First-principles data

r2SCAN meta-GGA gives triclinic BaY2WTe6 [P-1] a theoretical density of 5.75 g/cm3, a ΔE vs. competing phases of 128 meV/atom, a cohesive energy (E_coh) of 4.39 eV atom⁻¹ and a density of states at the Fermi level of 0.18 per eV per atom.
GGA-PBEsol predicts that rhombohedral HgGaN3O6 [R3] has an average electron effective mass of 0.43 m_0.
r2SCAN meta-GGA gives KPdBrF2 [Cmcm] a reflectivity (450 nm) of 47 %, a reflectivity (550 nm) of 56 %, a reflectivity (633 nm) of 55 % and a reflectivity (650 nm) of 56 %.
r²SCAN + spin-orbit coupling predicts that VS2 [P63/mmc] has a magnetic anisotropy constant K of -0.26 MJ/m³, an anisotropy energy E_ani of -0.084 meV per magnetic atom and a μ₀M_spin of 0.20 T.
r2SCAN meta-GGA predicts that trigonal AuGeBi [P3m1] has a bulk modulus B_0 of 45 GPa.
r2SCAN meta-GGA predicts that bixbyite-type Pm2O3 has an avg. Bader charge (Pm) of 2.16 e and an avg. Bader charge (O) of -1.44 e.
r²SCAN+rVV10 predicts that LiGe3SbTe5 [R3m] has an avg. Bader charge (Li) of 0.89 e, an avg. Bader charge (Ge) of 0.43 e, an avg. Bader charge (Sb) of 0.65 e and an avg. Bader charge (Te) of -0.57 e.
r2SCAN meta-GGA gives rhombohedral Li6Ir2Zn [R-3m] a magnetic moment of 0.00 μB/atom.
r²SCAN+U predicts that monoclinic LiNi3AlO5 [C2/m] has a mean free path at which the normalized cumulative κ_ph reaches 0.5 at 300 K in r²SCAN+U BTE calculations of 51.5 nm and a r2SCAN+U BTE 4ph share of heat-carrying phonon scattering at T = 300 K of 9.9 %.
r2SCAN meta-GGA gives PtS2 [Pnma] a calculated E_g^dir of 0.85 eV and a calculated energy gap including spin-orbit interaction of 0.59 eV. In experiments on PtS2 (P-3m1), the band gap is 0.95 eV (layer-type structure).
HSE06 hybrid DFT predicts that rhombohedral CsNa2LaI6 [R3] has a calculated VBM–CBM gap of 4.46 eV.
GGA-PBEsol gives rhombohedral In6GaAs2Sb5 [R3m] an enthalpy of formation of -0.07 eV atom⁻¹.